* caesium lanthanum sulfate (space group P3̄, No. 147): r2SCAN shifted to the HSE06 gap static refractive index n(0) 1.54, optical permittivity ε_opt 2.36, refractive index at 589 nm 1.55, optical anisotropy Δn in the long-wavelength limit 0.018, 589 nm birefringence 0.018, Abbe number 75
* AgCu5 (space group Pmmm): MACE-MPA-0 (machine-learned potential) lowest optical phonon frequency at Γ (imaginary shown as negative) 74.13 cm^-1
* CdAlAsSe (space group R3m, No. 160): r2SCAN+rVV10 distance to the convex hull 11 meV atom⁻¹, cohesion energy 3.37 eV/atom, crystal density 4.85 g/cm³
* Cs4RbPu3O12 (space group I4/mmm): r2SCAN net magnetic moment μ 0.15 Bohr magnetons per atom
* bismuth copper selenium oxide (space group P4/nmm, No. 129), hydrogen at an interstitial site, under the most favorable growth conditions for the defect: r2SCAN with HSE06 band edges (remark: further charges may be stable) defect formation energy with EF halfway between the VBM and CBM 1.52 eV
* Ba₃AlS₄Cl (space group Pnma, No. 62): r2SCAN+rVV10 average Bader volume of Ba 26.5 Å3, average Bader volume of Al 4.7 Å3, average Bader volume of S 32.6 Å3, average Bader volume of Cl 31.5 Å3
* Pd₅Sn (space group R32, No. 155): PBEsol elastic stiffness constant C33 291.8 GPa, elastic stiffness constant C44 40.51 GPa, Poisson's ratio (Hill) 0.374, polycrystalline longitudinal sound velocity 4.673 km/s, vt (polycrystal) 2.098 km/s, θD^el 283.8 K
* KIn(BF₄)₂ (space group P3̄, No. 147): r2SCAN main component Vzz of the EFG tensor at K -2.28 ×10²¹ V/m², K quadrupolar asymmetry parameter ηQ 0.00, K NQCC (absolute value) 3.32 MHz, highest ν_NQR(K) 1.66 MHz, main component Vzz of the EFG tensor at In -0.22 ×10²¹ V/m², In quadrupolar asymmetry parameter ηQ 0.00
* CaCu₅In₂ (space group Immm, No. 71): r2SCAN ε′(633 nm) -17, imaginary dielectric function ε2(633 nm) 10
* AcTeCl (space group P4/nmm): HSE06 calculated energy band gap 1.61 eV
* LaNi₂ (space group P6/mmm, No. 191): r2SCAN reflectance dip wavelength 410 nm, reflectance R(λ_dip) 53 %
* MgZnPtO₄ (space group Imma, No. 74): r2SCAN Mg RMS displacement per axis at 0 K 0.048 angstrom, Zn RMS displacement per axis at 0 K 0.041 angstrom, Pt RMS displacement per axis at 0 K 0.025 angstrom, O RMS displacement per axis at 0 K 0.050 angstrom
* RbCeHgSe3 (space group Cmcm): r2SCAN+rVV10 shifted to the HSE06 gap refractive index along the a axis at 589 nm 2.37, RI at 589 nm (along b) 2.26, refractive index nc at 589 nm 2.42
* CrTi₂Te₆ (space group P3̄m1, No. 164): r2SCAN+rVV10 unsigned on-site spin magnetic moment (Cr, w/ SOC) 2.98 μB, net spin moment μS from a spin-orbit calculation 2.64 μB per formula unit
* CaLaMgAl (space group F4̄3m, No. 216): r2SCAN ε′(633 nm) -1.5, imaginary dielectric function ε2(633 nm) 27
* NdScTe2 (space group R-3m), (10-14) surface: r2SCAN vacuum work function 3.21 eV